{"formula": "CoPt3", "sg": "Pmmm, no. 47", "case": "(110) facet, 4.4 Å thick film", "xc": "PBEsol", "surface formation energy [J/m2]": 1.94}
{"formula": "C20H12CuN2O4", "sg": "P21/c, no. 14", "xc": "r²SCAN+rVV10 shifted to the HSE06 gap", "photon energy at which the direct absorption coefficient reaches 1 μm⁻¹ [eV]": 3.50, "calculated absorption threshold measured from the band-gap energy [eV]": 0.00, "photon energy at which the direct absorption coefficient reaches 10 μm⁻¹ [eV]": 4.64, "direct optical absorption coefficient α at λ = 589 nm [per μm]": 0.00, "limiting efficiency of a 0.5-micrometre-thick solar cell based on the direct absorption spectrum [%]": 0.4}